Calculated properties

We ran CHGNet 0.3.0 (machine-learned potential) on SnNi [C2/m] and found that its unit cell volume (16 atoms) is 269.7 Å³.

When ordered Cs0.5K0.5LiTe [P-3m1] is calculated with DFT-r2SCAN, the unit cell volume (6 atoms) is 201.4 Å³.